Task: estimate the HSE06 result for CeMgTeO6 (P-31c).
Answer: theoretical direct band gap 3.41 eV, theoretical band gap including spin-orbit coupling 3.26 eV and theoretical smallest direct gap including spin–orbit coupling (SOC) 3.31 eV

Task: estimate the r²SCAN + spin-orbit coupling result for La2Cu2O2TeSe (#99).
Answer: spin splitting ΔEVB 0.00 meV and conduction-electron spin splitting 0.00 meV

Q: What does r2SCAN give for PbHg2O4 (C2/m)?
A: The E_f is -0.6 eV/atom.

Q: What does r2SCAN give for PdZn2Al (#194)?
A: The CIE 1976 lightness is 75, the a* is 6, the colour coordinate b* is -8 and the C* value in CIELAB color space is 10.

Q: What does r2SCAN give for La3AgIn12 (#123) (remark: metallic, and in good metals electrons carry most of the heat)?
A: The bulk-to-shear modulus ratio is 2.32, the longitudinal elastic wave velocity (vl) is 3.34 km/s, the shear-wave speed cs is 1.75 km/s, the average speed of sound is 1.95 km/s, the Debye characteristic temperature is 196 K and the minimal lattice thermal conductivity (k_min) is 0.43 W m⁻¹ K⁻¹.

Task: estimate the r2SCAN result for BaCd2 (Fd-3m) (on the lattice of BaIn2).
Answer: electronic density of states near the Fermi level (within about 0.2 eV) 0.939 states/eV per atom, Drude plasma energy ħω_p averaged over directions 4.200 eV and orientation-averaged ρλ product 13.68 10⁻¹⁶ Ω m²

Q: What does r2SCAN give for Mg2TiNbN4 (P2/m)?
A: The principal component of the electric field gradient at the titanium site is -1.27 ×10²¹ V/m², the titanium electric field gradient (EFG) asymmetry parameter is 0.39, the modulus of the titanium nuclear quadrupole coupling e²Qq/h is 7.61 MHz, the highest zero-field quadrupole resonance frequency of the Ti nuclei is 1.60 MHz, the principal component of the electric field gradient at the niobium site is 2.14 ×10²¹ V/m² and the niobium electric field gradient (EFG) asymmetry parameter is 0.83.

Q: What does r2SCAN give for Ba3NF3 (#221) (remark: without LO-TO splitting)?
A: The highest phonon wavenumber at q = 0 (without LO–TO splitting) is 180 1/cm.

Task: estimate the r2SCAN result for CsNa(ClO4)2 (#166).
Answer: m*_DOS (electrons) 0.59 m₀, effective density of states in the conduction band at 300 K 1.1e+19 per cm³, energy of the next conduction band above the lowest one 0.94 eV, effective mass of holes 12 m₀, mh* (DOS) 19 m₀ and effective valence band density of states (300 K) 2e+21 per cm³

Task: estimate the r2SCAN result for La5In2Sb (#140).
Answer: ρλ product along the least favorable axis 43.8 ×10⁻¹⁶ Ω m² and current spin polarization -13 %

Task: estimate the HSE06 result for Sr3ZnGa8(SeO3)16 (#1).
Answer: theoretical band gap 5.5 eV

Q: What does r²SCAN+D3(BJ) give for a sheet of ZrVSe4 (#10) (2 layers thick)?
A: The cleavage energy Ecl is 0.4 J/m2.